Computed values

| Formula | Symmetry | Case | Method | Result | experiment |
|---|---|---|---|---|---|
| orthorhombic gallium tantalum oxide GaTaO₄ | Cmmm | element: Ta | r2SCAN, harmonic | ratio of upper to lower edge energy of the lowest-energy phonon gap with the r2SCAN meta-GGA (taken as 1 if gapless) 1; E_ZPE (r2SCAN) 70.5 meV/atom; S_vib(298 K, r2SCAN) 109.8 J/(mol K); centroid of the Ta-projected phonon DOS calculated with r2SCAN 173 cm⁻¹; Ta-sublattice mean force constant at the r2SCAN level 487 N/m; RMS displacement of Ta along one axis at 0 K (r2SCAN) 0.0288 Å | - |
| orthorhombic ordered Ba₀.₅Sr₀.₅HfO₃ | Cmcm | - | a learned potential, harmonic, at constant volume, on a structure that the potential relaxed and DFT didn't | harmonic vibrational heat capacity at T = 298 K using a machine-learning force field (MLFF) 102.5 J/(mol K) | - |
| orthorhombic HfWAl intermetallic | Imma | - | a learned potential, quasi-harmonic to first order, at constant pressure, on a structure that the potential relaxed and DFT didn't | C_p at 300 K (MLIP) 69.9 J/(mol K) | - |
| ZrTiO4 | I41/amd | - | PBEsol | min. optical phonon freq. at Γ (imag. as negative) 103.2 cm⁻¹; mean linear thermal expansivity at 300 K 2.848 ppm/K; thermodynamic Grüneisen parameter γ_th at 300 K 0.667; heat capacity C_p at 300 K 113.10 J/(mol K); entropy at 298.15 K 115.92 J/(mol K) | ZrTiO4 (Pbcn): linear thermal expansion coefficient = 7.9 10⁻⁶/K (298 to 1273 K), heat capacity = 114 J/(mol K) (298 K), standard entropy = 116.7 J/(mol K) (298 K) |